DFT results

Ca4Au3In [Pmmm] / r2SCAN (remark: metallic, and in good metals electrons carry most of the heat) / Pugh ratio (K/G) 2.15 / longitudinal speed of sound 3.35 km/s / speed of sound (transverse waves) 1.79 km/s / average elastic wave velocity vm 2.00 km/s / Debye temp. 205 K / minimum lattice thermal conductivity 0.46 W/(m K)
La4Ga6O15 [Ima2] / r2SCAN / Pugh ratio (K/G) 2.57 / longitudinal speed of sound 5.77 km/s / speed of sound (transverse waves) 2.92 km/s / average elastic wave velocity vm 3.27 km/s / Debye temp. 409 K / minimum lattice thermal conductivity 1.1 W/(m K)